First-principles data

HSE06 run on Ag2 O4 Si1 Zn1 (Pc), point defect Au_Zn, 1 out of 4 (remark: doubtful: a label or description may not fit the structure that was computed) finished: mean distance between the dopant and its 4 nearest neighbours = 2.232 Å